Computed values

When monoclinic Ni(NH$_{3}$)$_{2}$C$_{2}$O$_{4}$ (C2/c, no. 15) is calculated with r²SCAN+U+rVV10, the electron occupation of the 2p subshell per nitrogen atom is 4.4, the barycentre of the filled part of the N 2p band referenced to the valence band edge E$_{v}$ is -5.20 eV, the electron occupation of the 1s subshell per hydrogen atom is 0.4 and the barycentre of the filled part of the H 1s band referenced to the valence band edge E$_{v}$ is -6.53 eV. We ran r2SCAN on tetragonal BaSc$_{2}$Sn$_{2}$O (P4/mmm, no. 123) and found that its electron occupation of the 5p subshell per barium atom is 6.0, its occupied Ba 5p band centre relative to E$_{F}$ is -13.20 eV, its electron occupation of the 3d subshell per scandium atom is 1.6, its occupied Sc 3d band centre relative to E$_{F}$ is -2.10 eV, its electron occupation of the 5s subshell per tin atom is 1.5 and its occupied Sn 5s band centre relative to E$_{F}$ is -7.12 eV. We ran r²SCAN+U on monoclinic CaLaCoNbO$_{6}$ (Pc, no. 7) and found that its electron occupation of the 5d subshell per lanthanum atom is 1.2, its barycentre of the filled part of the La 5d band referenced to the valence band edge E$_{v}$ is -3.38 eV, its electron occupation of the 4f subshell per lanthanum atom is 0.2, its barycentre of the filled part of the La 4f band referenced to the valence band edge E$_{v}$ is -2.31 eV, its electron occupation of the 3d subshell per cobalt atom is 7.2 and its barycentre of the filled part of the Co 3d band referenced to the valence band edge E$_{v}$ is -2.49 eV. When Ca3Ni2Ga9 (Immm) is calculated with r2SCAN, the electron occupation of the 3d subshell per nickel atom is 8.9, the occupied Ni 3d band centre relative to E$_{F}$ is -1.76 eV, the electron occupation of the 4s subshell per gallium atom is 1.1, the occupied Ga 4s band centre relative to E$_{F}$ is -6.77 eV, the electron occupation of the 4p subshell per gallium atom is 2.4 and the occupied Ga 4p band centre relative to E$_{F}$ is -3.26 eV. When YScAsTe (R3m) is calculated with r²SCAN+rVV10, the electron occupation of the 4d subshell per yttrium atom is 2.1, the electron occupation of the 3d subshell per scandium atom is 1.8, the occupied Sc 3d band centre relative to E$_{F}$ is -2.74 eV, the electron occupation of the 4s subshell per arsenic atom is 1.5, the occupied As 4s band centre relative to E$_{F}$ is -11.23 eV and the electron occupation of the 4p subshell per arsenic atom is 4.0. When monoclinic C$_{6}$H$_{4}$N$_{4}$S$_{3}$ (P2$_{1}$/c, no. 14) is calculated with r²SCAN+rVV10, the electron occupation of the 2p subshell per carbon atom is 2.5, the barycentre of the filled part of the C 2p band referenced to the valence band edge E$_{v}$ is -5.41 eV, the electron occupation of the 1s subshell per hydrogen atom is 0.6, the barycentre of the filled part of the H 1s band referenced to the valence band edge E$_{v}$ is -6.07 eV, the electron occupation of the 2p subshell per nitrogen atom is 3.4 and the barycentre of the filled part of the N 2p band referenced to the valence band edge E$_{v}$ is -3.52 eV. When monoclinic Tl$_{5}$GaBr$_{6}$ (C2/m, no. 12) is calculated with r²SCAN+rVV10, the electron occupation of the 6s subshell per thallium atom is 1.9, the barycentre of the filled part of the Tl 6s band referenced to the valence band edge E$_{v}$ is -4.12 eV, the electron occupation of the 6p subshell per thallium atom is 0.8, the electron occupation of the 4s subshell per gallium atom is 1.9, the barycentre of the filled part of the Ga 4s band referenced to the valence band edge E$_{v}$ is -3.21 eV and the electron occupation of the 4p subshell per gallium atom is 0.9. We ran r2SCAN on rhombohedral ScZrAs$_{2}$ (R$\bar{3}$m, no. 166) and found that its electron occupation of the 3d subshell per scandium atom is 1.9, its occupied Sc 3d band centre relative to E$_{F}$ is -3.09 eV, its electron occupation of the 4d subshell per zirconium atom is 3.0, its electron occupation of the 4s subshell per arsenic atom is 1.5, its occupied As 4s band centre relative to E$_{F}$ is -11.62 eV and its electron occupation of the 4p subshell per arsenic atom is 3.9. When monoclinic C$_{14}$H$_{14}$Cu$_{2}$I$_{2}$N$_{4}$ (C2/c, no. 15) is calculated with r²SCAN+rVV10, the electron occupation of the 1s subshell per hydrogen atom is 0.6, the barycentre of the filled part of the H 1s band referenced to the valence band edge E$_{v}$ is -6.74 eV, the electron occupation of the 5p subshell per iodine atom is 5.5 and the barycentre of the filled part of the I 5p band referenced to the valence band edge E$_{v}$ is -2.40 eV. When monoclinic Sr$_{3}$Pd$_{2}$Cu$_{4}$ (C2/m, no. 12) is calculated with r2SCAN, the electron occupation of the 4d subshell per palladium atom is 9.7, the occupied Pd 4d band centre relative to E$_{F}$ is -2.76 eV, the electron occupation of the 3d subshell per copper atom is 9.9 and the occupied Cu 3d band centre relative to E$_{F}$ is -2.72 eV. We ran r2SCAN on tetragonal Ti$_{5}$Ir$_{4}$Pd (P4/mmm, no. 123) and found that its electron occupation of the 3d subshell per titanium atom is 2.8, its occupied Ti 3d band centre relative to E$_{F}$ is -2.64 eV, its electron occupation of the 5d subshell per iridium atom is 8.0, its occupied Ir 5d band centre relative to E$_{F}$ is -3.66 eV, its electron occupation of the 4d subshell per palladium atom is 9.3 and its occupied Pd 4d band centre relative to E$_{F}$ is -3.80 eV. We ran r²SCAN+rVV10 on Fr2CuBrCl6 (I4/mmm) and found that its electron occupation of the 3d subshell per copper atom is 9.3, its barycentre of the filled part of the Cu 3d band referenced to the valence band edge E$_{v}$ is -2.64 eV, its electron occupation of the 4p subshell per bromine atom is 4.8, its barycentre of the filled part of the Br 4p band referenced to the valence band edge E$_{v}$ is -2.32 eV, its electron occupation of the 3p subshell per chlorine atom is 5.5 and its barycentre of the filled part of the Cl 3p band referenced to the valence band edge E$_{v}$ is -1.82 eV. When monoclinic AuGa$_{5}$Te$_{8}$ (C2, no. 5) is calculated with r²SCAN+rVV10, the electron occupation of the 5d subshell per gold atom is 9.8, the barycentre of the filled part of the Au 5d band referenced to the valence band edge E$_{v}$ is -3.80 eV, the electron occupation of the 4s subshell per gallium atom is 1.2, the barycentre of the filled part of the Ga 4s band referenced to the valence band edge E$_{v}$ is -7.42 eV, the electron occupation of the 4p subshell per gallium atom is 1.9 and the electron occupation of the 5s subshell per tellurium atom is 1.7. When tetragonal Ca$_{2}$RuPtN (P4/mmm, no. 123) is calculated with r2SCAN, the electron occupation of the 4d subshell per ruthenium atom is 7.1, the occupied Ru 4d band centre relative to E$_{F}$ is -2.16 eV, the electron occupation of the 5d subshell per platinum atom is 9.5, the occupied Pt 5d band centre relative to E$_{F}$ is -2.41 eV, the electron occupation of the 2p subshell per nitrogen atom is 4.2 and the occupied N 2p band centre relative to E$_{F}$ is -4.57 eV. We ran r2SCAN on tetragonal RhPtAg (P4/nmm, no. 129) and found that its electron occupation of the 4d subshell per rhodium atom is 8.1, its occupied Rh 4d band centre relative to E$_{F}$ is -3.03 eV, its electron occupation of the 5d subshell per platinum atom is 9.0, its occupied Pt 5d band centre relative to E$_{F}$ is -3.20 eV, its electron occupation of the 4d subshell per silver atom is 9.9 and its occupied Ag 4d band centre relative to E$_{F}$ is -4.57 eV. When rhombohedral Na$_{3}$Tl$_{3}$PbCl$_{8}$ (R$\bar{3}$m, no. 166) is calculated with r²SCAN+rVV10, the electron occupation of the 3p subshell per chlorine atom is 5.6 and the barycentre of the filled part of the Cl 3p band referenced to the valence band edge E$_{v}$ is -1.75 eV. We ran r2SCAN on monoclinic lanthanum magnesium pentaborate (P2$_{1}$/c, no. 14) and found that its electron occupation of the 2p subshell per oxygen atom is 4.9 and its barycentre of the filled part of the O 2p band referenced to the valence band edge E$_{v}$ is -2.86 eV. We ran r²SCAN+rVV10 on cubic thulium antimonide (Pm$\bar{3}$m, no. 221) and found that its electron occupation of the 5d subshell per thulium atom is 2.0, its electron occupation of the 5s subshell per antimony atom is 1.6, its occupied Sb 5s band centre relative to E$_{F}$ is -9.49 eV, its electron occupation of the 5p subshell per antimony atom is 3.7 and its occupied Sb 5p band centre relative to E$_{F}$ is -2.78 eV. We ran r2SCAN on trigonal SrPtSbO$_{6}$ (P312, no. 149) and found that its electron occupation of the 5d subshell per platinum atom is 7.3, its occupied Pt 5d band centre relative to E$_{F}$ is -4.23 eV, its electron occupation of the 5s subshell per antimony atom is 0.7, its occupied Sb 5s band centre relative to E$_{F}$ is -7.99 eV, its electron occupation of the 5p subshell per antimony atom is 1.0 and its occupied Sb 5p band centre relative to E$_{F}$ is -4.93 eV. When tetragonal Cu$_{8}$Si (I4/mmm, no. 139) is calculated with r2SCAN, the electron occupation of the 3d subshell per copper atom is 9.8, the occupied Cu 3d band centre relative to E$_{F}$ is -3.30 eV, the electron occupation of the 3p subshell per silicon atom is 3.4 and the occupied Si 3p band centre relative to E$_{F}$ is -4.63 eV. We ran r2SCAN on tetragonal CoRh$_{5}$Ir$_{2}$ (I4/mmm, no. 139) and found that its electron occupation of the 3d subshell per cobalt atom is 7.6, its occupied Co 3d band centre relative to E$_{F}$ is -2.78 eV, its electron occupation of the 4d subshell per rhodium atom is 8.2, its occupied Rh 4d band centre relative to E$_{F}$ is -3.13 eV, its electron occupation of the 5d subshell per iridium atom is 7.8 and its occupied Ir 5d band centre relative to E$_{F}$ is -3.80 eV. When Zn2TiO4 (C2/m) is calculated with r2SCAN, the electron occupation of the 3d subshell per zinc atom is 9.9, the barycentre of the filled part of the Zn 3d band referenced to the valence band edge E$_{v}$ is -4.64 eV, the electron occupation of the 3d subshell per titanium atom is 1.9, the barycentre of the filled part of the Ti 3d band referenced to the valence band edge E$_{v}$ is -3.37 eV, the electron occupation of the 2p subshell per oxygen atom is 5.2 and the barycentre of the filled part of the O 2p band referenced to the valence band edge E$_{v}$ is -2.73 eV. We ran r2SCAN on tetragonal SrLa$_{2}$Au (P4mm, no. 99) and found that its electron occupation of the 5d subshell per lanthanum atom is 2.3, its occupied La 5d band centre relative to E$_{F}$ is -1.08 eV, its electron occupation of the 4f subshell per lanthanum atom is 0.1, its occupied La 4f band centre relative to E$_{F}$ is -1.09 eV, its electron occupation of the 5d subshell per gold atom is 9.7 and its occupied Au 5d band centre relative to E$_{F}$ is -4.75 eV. When LaCeCu2Ge2 (P-3m1) is calculated with r2SCAN, the electron occupation of the 4p subshell per germanium atom is 3.3 and the occupied Ge 4p band centre relative to E$_{F}$ is -2.23 eV. We ran r2SCAN on tetragonal Ca$_{2}$NiPd$_{3}$Ga$_{4}$ (P$\bar{4}$m2, no. 115) and found that its electron occupation of the 4p subshell per gallium atom is 2.4 and its occupied Ga 4p band centre relative to E$_{F}$ is -2.92 eV. We ran r²SCAN+U on monoclinic Ag$_{2}$Pu$_{2}$O$_{7}$ (C2/m, no. 12) and found that its electron occupation of the 2p subshell per oxygen atom is 4.5 and its barycentre of the filled part of the O 2p band referenced to the valence band edge E$_{v}$ is -3.22 eV. When Fr2Pu3O8(TeO3)2 (P-1) is calculated with r²SCAN+U, the electron occupation of the 6d subshell per plutonium atom is 1.6, the barycentre of the filled part of the Pu 6d band referenced to the valence band edge E$_{v}$ is -3.69 eV, the electron occupation of the 5f subshell per plutonium atom is 4.8, the barycentre of the filled part of the Pu 5f band referenced to the valence band edge E$_{v}$ is -2.03 eV, the electron occupation of the 5s subshell per tellurium atom is 1.3 and the barycentre of the filled part of the Te 5s band referenced to the valence band edge E$_{v}$ is -8.29 eV. We ran r2SCAN on tetragonal ScPt$_{9}$Ga$_{2}$ (P4/mmm, no. 123) and found that its electron occupation of the 3d subshell per scandium atom is 1.9, its occupied Sc 3d band centre relative to E$_{F}$ is -3.15 eV, its electron occupation of the 5d subshell per platinum atom is 8.9, its occupied Pt 5d band centre relative to E$_{F}$ is -3.46 eV, its electron occupation of the 4s subshell per gallium atom is 1.3 and its occupied Ga 4s band centre relative to E$_{F}$ is -6.80 eV. When orthorhombic NaEuTiNbO$_{6}$F (Imma, no. 74) is calculated with r2SCAN, the electron occupation of the 5d subshell per europium atom is 1.0, the barycentre of the filled part of the Eu 5d band referenced to the valence band edge E$_{v}$ is -3.54 eV, the electron occupation of the 4f subshell per europium atom is 6.3, the barycentre of the filled part of the Eu 4f band referenced to the valence band edge E$_{v}$ is -0.99 eV, the electron occupation of the 3d subshell per titanium atom is 1.9 and the barycentre of the filled part of the Ti 3d band referenced to the valence band edge E$_{v}$ is -3.25 eV. When triclinic La$_{3}$YPt$_{4}$ (P$\bar{1}$, no. 2) is calculated with r2SCAN, the electron occupation of the 5d subshell per lanthanum atom is 2.1, the occupied La 5d band centre relative to E$_{F}$ is -2.77 eV, the electron occupation of the 4f subshell per lanthanum atom is 0.2, the occupied La 4f band centre relative to E$_{F}$ is -2.54 eV, the electron occupation of the 4d subshell per yttrium atom is 1.8 and the occupied Y 4d band centre relative to E$_{F}$ is -2.68 eV. When Hf2Al6Ge (C2/m) is calculated with r2SCAN, the electron occupation of the 4p subshell per germanium atom is 2.6 and the occupied Ge 4p band centre relative to E$_{F}$ is -3.91 eV. When orthorhombic Ca$_{2}$NbN$_{3}$ (Cmc2$_{1}$, no. 36) is calculated with r2SCAN, the electron occupation of the 4d subshell per niobium atom is 3.2, the barycentre of the filled part of the Nb 4d band referenced to the valence band edge E$_{v}$ is -2.61 eV, the electron occupation of the 2p subshell per nitrogen atom is 4.4 and the barycentre of the filled part of the N 2p band referenced to the valence band edge E$_{v}$ is -1.49 eV.